Nb₂SeF₁₄ in P2₁/c
functional: r2SCAN+rVV10
total spin moment: 0.00 μB per formula unit

Cu₂CoI₄ in I4̄2m
functional: PBEsol+SOC
total spin moment: 0.00 μB per formula unit

orthorhombic Y₂Mo₃O₁₂ in Pbcn
functional: r2SCAN meta-GGA
total spin moment: 0.00 μB per formula unit

Mn3Fe4 in C2/m
functional: HSE06 hybrid DFT
remark: another spin order may be lower
total spin moment: 21.51 μB per formula unit

Nb5Si2 in Fmmm
functional: r2SCAN meta-GGA
total spin moment: 0.00 μB per formula unit

Ba₂FeSbO₆ in Fm3̄m
functional: r2SCAN-L
remark: not the ground state
total spin moment: 5.0 μB per formula unit

Ba3NiGe5 in R32
functional: r2SCAN meta-GGA
total spin moment: 0.00 μB per formula unit

Li₄C₃ in C2/m
functional: r2SCAN meta-GGA
total spin moment: 0.00 μB per formula unit

Pb₂MnSbO₈ in C2/m
functional: r2SCAN meta-GGA
total spin moment: 0.00 μB per formula unit

KLi₂P in Pmmn
functional: HSE06 hybrid DFT
total spin moment: 0.00 μB per formula unit

SrMnSO₆ in P312
functional: SCAN+rVV10
total spin moment: 3.00 μB per formula unit

Mg₃HgO₄ in Cm
functional: r2SCAN meta-GGA
total spin moment: 0.00 μB per formula unit

Ti₈Nb₂CrSb₅ in I422
functional: r2SCAN meta-GGA
total spin moment: 0.00 μB per formula unit

CuBeS₂ in I4̄2d
functional: r2SCAN meta-GGA
remark: the magnetic order is undecided
total spin moment: 0.41 μB per formula unit

Mg₃Zn₈AlTe₁₂ in P1
functional: HSEsol
total spin moment: 0.00 μB per formula unit

Y₄C₆N₂(N₂)₃(CN₂)₆ in P1
functional: r2SCAN+rVV10
remark: the magnetic order is undecided
total spin moment: 0.10 μB per formula unit

Mn₂Sb₂O₅ in P3̄m1
functional: PBE+D2
remark: another spin order may be lower
total spin moment: 9.96 μB per formula unit

Sr₂PtRhO₆ in C2/m
functional: r2SCAN meta-GGA
total spin moment: 0.00 μB per formula unit

NaCl-type CaTe
functional: HSE06 hybrid DFT
total spin moment: 0.00 μB per formula unit

Rb(HF)F·H2O in Cc
functional: r2SCAN meta-GGA
total spin moment: 0.00 μB per formula unit

La₂CeO₄Te in P4/mmm
functional: GGA-PBE
total spin moment: 0.00 μB per formula unit

FeGa₂ in Fddd
functional: r2SCAN meta-GGA
total spin moment: 0.00 μB per formula unit

Zr₈C₂N₃ in C2/m
functional: r2SCAN meta-GGA
total spin moment: 0.00 μB per formula unit

CaReB₄ in Cmmm
functional: GGA-PBE
total spin moment: 0.00 μB per formula unit

TiFe3Ga2 in P4/mmm
functional: GGA-PBEsol
remark: another spin order may be lower
total spin moment: 1.43 μB per formula unit

anti-CdCl2-type Cs₂O
functional: r2SCAN+rVV10
total spin moment: 0.00 μB per formula unit

Sn₂Sb₂Te₄S in P3̄m1
functional: r2SCANh
total spin moment: 0.00 μB per formula unit

PbEuTeO₆ in P312
functional: r2SCAN meta-GGA
total spin moment: 0.00 μB per formula unit

SnSiO₄ in I4₁/amd
functional: r2SCAN meta-GGA
total spin moment: 0.00 μB per formula unit

Y₄P₂Se in R3̄m
functional: r2SCAN+rVV10
total spin moment: 0.00 μB per formula unit

PbMg₂O₄ in Pnma
functional: r2SCAN meta-GGA
total spin moment: 0.00 μB per formula unit

CaRhAgH₆ in F4̄3m
functional: r2SCAN meta-GGA
total spin moment: 0.00 μB per formula unit